DFT results

With r²SCAN+D3(BJ), we obtain for C8H8O2Te2 (space group P-1) a maximum first-shell O–neighbour separation r_max of 1.242 Å.